* rock-salt HfN: DFT (PBEsol) (remark: doubtful) unit cell volume (8 atoms) 90.53 Å³, volume per atom 11.32 Å³
* Zr₈TiNbZn₂Sb₄ (I-42m): DFT (r2SCAN) unit cell volume (Z = 2) 659.2 Å³
* rock-salt CrN: DFT (PBE) (remark: not the ground state; doubtful) unit cell volume (8 atoms) 72.36 Å³
* Hf₂RuTl₂ (I4/mmm): DFT (r2SCAN) unit cell volume (Z = 2) 215.2 Å³
* MgZn3Y2Si4 (Fmmm): DFT-LDA unit cell volume 686.1 Å³, number of atoms in the cell 40, volume per atom 17.15 Å³
* B4C (P21/m): r²SCAN+rVV10 unit cell volume 216.0 Å³, number of formula units Z 6
* Ag₈Ge (I4/mmm): PET-MAD-S 1.6 (machine-learned potential) unit cell volume 314.3 Å³, number of atoms in the cell 18, volume per atom 17.46 Å³
* MgB₂SnO₆ (R-3): DFT (r2SCAN) unit cell volume (hexagonal axes, Z = 3) 287.3 Å³